Computed values

Q: What does PBEsol with spin–orbit coupling give for Sc2MgIr4Ga (P4/mmm)?
A: The highest phonon energy is 45 meV.

Task: estimate the r2SCAN result for Zr5Sn3B (P63/mcm).
Answer: highest phonon energy 64 meV

Task: estimate the r2SCAN result for orthorhombic Ti2ZrN (Cmmm, No. 65).
Answer: highest phonon energy 78 meV

Q: What does PBEsol with spin–orbit coupling give for C14 Laves phase Mg2Yb?
A: The highest phonon energy is 38 meV.

Task: estimate the r2SCAN result for cubic perovskite BaNbO3 (Pm-3m).
Answer: highest phonon energy 84 meV

Task: estimate the PBEsol with spin–orbit coupling result for tetragonal AlHf4As (I422, No. 97).
Answer: highest phonon energy 44 meV

Task: estimate the r2SCAN result for tetragonal Ga7MgLa2 (P-4m2, No. 115).
Answer: highest phonon energy 34 meV

Q: What does r2SCAN give for TiCu2P2 (P-3m1)?
A: The highest phonon energy is 48 meV.